compound	space group	theory	result
PbCdSe2	P4/nmm	HSEsol	cell volume 203.7 Å³; number of formula units Z 2; volume per atom 25.47 Å³
Nb2Ru	No. 164	r2SCAN meta-GGA	volume of the conventional unit cell 98.10 Å³; number of atoms in the cell 6; volume per atom 16.35 Å³
MgCd2ZnSTe3	No. 38	GGA-PBEsol	unit-cell volume (16 atoms) 476.0 Å³
V2CrMn3	No. 166	PET-OMat-S (machine-learned potential)	unit-cell volume (hexagonal axes, Z = 3) 215.8 Å³; volume per atom 11.99 Å³